Computed values

spinel Sn3N4 [Fd-3m], electrons by HSE06 + spin-orbit coupling => highest power factor over relaxation time (300 K) 1.5 ×10¹⁰ W/(m K² s), highest power factor over relaxation time (600 K) 4.1 ×10¹⁰ W/(m K² s), highest power factor over relaxation time (900 K) 7.4 ×10¹⁰ W/(m K² s)
thionyl chloride [P2₁/c, no. 14] by r2SCAN+rVV10 => bulk modulus 10 GPa
Y₆MgTe₈ [Fm3̄m, no. 225] by r2SCAN+rVV10 => formation energy -1.54 eV per atom
NaBi₂RhO₆ [R3, no. 146] by r2SCAN => mean Bader basin volume (Na) 7.8 Å³, mean Bader basin volume (Bi) 16.8 Å³, mean Bader basin volume (Rh) 11.3 Å³, mean Bader basin volume (O) 13.9 Å³
Ba₂Zn₄Ga [P2₁/m, no. 11] by r2SCAN => elastic constant (C44) 15.8 GPa, elastic constant (C55) 10.8 GPa, elastic constant (C66) 8.9 GPa, elastic constant (C15) -6.2 GPa, elastic constant (C25) -8.8 GPa, elastic constant (C35) 5.3 GPa
YZn₂Ge [P4/mmm, no. 123], +1.6% (001) biaxial strain by HSE06 => calculated band gap 0.00 eV
SrAl2O(BO3)2 [R32] by PBE0 => electronic permittivity 2.31, lowest optical vibration at Γ 44 cm⁻¹, highest vibration at Γ, with the longitudinal shift 1426 cm⁻¹
HfGe₂ (001) [Cmcm]/AgScSe₂ (101̄4) [P3̄m1] by r2SCAN+rVV10 => shortest distance across 2.41 Å, interface dipole -0.18 eV